formula & space group & method & phonon free energy at 50 K [meV/atom] & phonon free energy at 100 K [meV/atom] & phonon free energy at 200 K [meV/atom] & phonon free energy at 298 K [meV/atom] & phonon free energy at 600 K [meV/atom] & phonon free energy at 1000 K [meV/atom] \\
\hline
RbLa9Ir4O24 & I4/m & r2SCAN & 55 & 52 & 39 & 18 & -86 & -280 \\